Crystal, Space group, Case, Method, Remark, Result
Ca3Pd2Ag2, Cmmm, -, r²SCAN, -, optical reflectivity R at 450 nm 45 %; optical reflectivity R at 550 nm 54 %; optical reflectivity R at 633 nm 57 %; optical reflectivity R at 650 nm 59 %
erbium digermanate (Er2Ge2O7), P41212, interstitial erbium, r²SCAN with HSE06 band edges, 4f levels left out, (+/3+) level relative to the valence band maximum 3.45 eV; (+/3+) level's depth below the conduction band minimum 2.32 eV
Ir2CoS4, Fd-3m, "double counting: following, bands: r2scan, kelvin: 600, wavelength: 633", r²SCAN+DMFT at 600 K with no U on the anions, -, reflectivity at 633 nm (DMFT) 34 %; optical absorption coefficient α at λ = 633 nm (DMFT) 19.8 per μm; photon energy at which an insulator's DMFT absorption coefficient reaches 5 μm⁻¹ 1.1 eV; fraction of incident solar energy absorbed by the 200 nm insulating layer in DMFT 79 %
Bi4Si3O12, I-43d, -, r²SCAN shifted to the HSE06 gap, -, "direct absorption edge (α = 10 μm⁻¹) 5.57 eV; linear absorption coefficient (direct transitions, 589 nm) 0.00 per μm; photovoltaic efficiency limit of a 0.5 μm film from direct optical transitions 0.0 %"
VNICl3, P-1, -, r²SCAN+SOC, -, spin splitting ΔEVB 0.00 meV; linear spin-splitting coefficient for holes 0.00 eV Å; energy separation of the spin-split conduction bands 0.00 meV; CB spin-splitting coefficient α 0.00 eV Å
Ta3WS8, Imm2, -, r²SCAN+rVV10, -, Bader volume averaged over Ta sites 12.4 Å3; Bader volume averaged over W sites 13.5 Å3; Bader volume averaged over S sites 22.3 Å3
strontium titanium oxide (SrTiO3), P4mm, "interstitial oxygen, under the most favorable growth conditions for the defect", r²SCAN with HSE06 band edges, "further charges may be stable; By its imaginary polar vibration the perfect crystal would distort at 0 K, and these numbers are for the undistorted form", energy of defect formation with the Fermi level at the gap centre 2.73 eV
Ir2NbYSb2, Pmn21, -, GW (G0W0 from r²SCAN), -, theoretical band-gap energy 0.93 eV